DFT results

compound	space group	system	theory	result
Ni17LaCa	R3m, rhombohedral	-	r2SCAN	ρλ along the worst axis 16.6 ×10⁻¹⁶ Ω m²; spin polarization of the current 41 %
Al5C3N	P6_3/mmc, hexagonal	temperature: 300 K	r2SCAN	force from third-order IFCs as % of that from second-order IFCs at classical thermal displacements 12; percent of heat-carrying phonon scattering due to four-phonon processes 4; wave-like tunneling share of κL in percent 4